First-principles data

crystal & symmetry & theory & result \\
\hline
IrNbW2 & P42/mmc & MS-PBEl & theoretical band gap 0.00 eV \\
Ba2P2O7 & P1 & r2SCAN shifted to the HSE06 gap & refractive index at 589 nm (at 43° from a) 1.66; refractive index at 589 nm (at 50° from a) 1.68; refractive index at 589 nm (at 20° from b) 1.70 \\